Computed values

TiSnVO6 (P42nm) was studied in r2SCAN+U, where its magnetic moment equals 0.00 μB per atom. Sc₃MoN₅ (No. 194) was studied in r2SCAN, where its magnetic moment equals 0.00 μB per atom. Within r2SCANh, BaSr₇Cu₁₆Si₈Se₃₂ (No. 23) is found to have a magnetic moment of 0.00 μB per atom. Dy₂PCl₂ (No. 164) was studied in r2SCAN (remark: 4f moments left out), where its magnetic moment equals 0.00 μB per atom.